Computed values

According to DFT-PBE, Na2(OH)I (C2/m, monoclinic) has a conventional cell volume (Z = 8) of 1039 Å³.
According to r2SCAN+U, β-gallium oxyhydroxide has a volume of the unit cell (8 atoms) of 63.04 Å³ and a volume per atom of 7.880 Å³.
At the DFT-PBEsol level, Rb2TlRhF6 (Fm-3m, cubic) shows a volume of the unit cell of 742.6 Å³ and a number of formula units Z of 4.
At the DFT-r2SCAN level, Ta2AlC MAX phase shows a cell volume V of 113.9 Å³ and a number of formula units Z of 2.
According to optPBE-vdW, Y3CoZn2 (P4/mmm, tetragonal) has a unit cell volume (6 atoms) of 129.4 Å³ and a volume per atom of 21.57 Å³.
At the DFT-HSE06 level, Ge4SOTe2 (Fmm2, orthorhombic) shows a unit cell volume of 877.1 Å³, a number of atoms in the cell of 32 and a volume per atom of 27.41 Å³.
According to r2SCAN+rVV10, Li8OF3 (R-3m, rhombohedral) has a volume of the unit cell (hexagonal axes, 36 atoms) of 439.2 Å³.
At the PBEsol+D3(BJ) level, MgCdZnHgS4 (Pmm2, orthorhombic) shows a unit cell volume (8 atoms) of 177.6 Å³.
According to DFT-HSE06, BaPd2Te4 (P21/m, monoclinic) has a unit cell volume of 443.5 Å³ and a number of atoms in the cell of 14.
According to r2SCANh, Ti16Sn3TeO40 (P1) has a volume of the unit cell (60 atoms) of 646.8 Å³.
At the DFT-r2SCAN level, CaPdAl6 (P4/mmm, tetragonal) shows a unit-cell volume (8 atoms) of 154.4 Å³ and a volume per atom of 19.29 Å³.
At the r2SCAN+rVV10 level, rubidium telluride (Rb2Te) (Fddd, orthorhombic) shows a unit cell volume of 990.2 Å³, a number of atoms in the cell of 24 and a volume per atom of 41.26 Å³.